First-principles data

Sc6Sn2BiTe3 [#12] by r²SCAN+rVV10 -> Te 5p PDOS at EF (states/eV/Te atom) 0.049
GeV4Te4S4 [#216] by r2SCAN -> largest site-resolved magnetic moment 1.40 μ_B, magnetisation μ0M 0.00 T, energy gain of the FM state over the most stable alternative spin configuration -41 meV per magnetic atom